Computed values

| Crystal | Space group | Theory | Result |
|---|---|---|---|
| IrCo3Si4 | R3 | GFN1-xTB (tight binding) | cell volume (hexagonal axes) 296.5 Å³; number of formula units Z 3 |
| SrIn2Sn2 | P-3m1 | r²SCAN | cell volume 158.4 Å³; number of formula units Z 1; volume per atom 31.67 Å³ |
| Cr2NiSe6Ti | R3 | r²SCAN | unit cell volume (hexagonal axes) 594.6 Å³; number of atoms in the cell 30 |
| Co5Zr | F-43m | MS1 | unit cell volume 304.2 Å³; number of atoms in the cell 24; volume per atom 12.68 Å³ |